DFT results

| Crystal | Symmetry | Method | Optical absorption edge at 1 μm⁻¹ (direct transitions only) [eV] | Calculated onset–gap separation (E_onset − E_gap) [eV] | Optical absorption edge at 10 μm⁻¹ (direct transitions only) [eV] | Coefficient of direct absorption for 589 nm light [per μm] | η_max of an ideal 0.5 μm thick solar cell (direct transitions only) [%] |
|---|---|---|---|---|---|---|---|
| alpha-Ca(BH4)2 | Fddd | r²SCAN shifted to the HSE06 gap | 6.86 | 0.57 | 7.21 | 0.00 | 0.0 |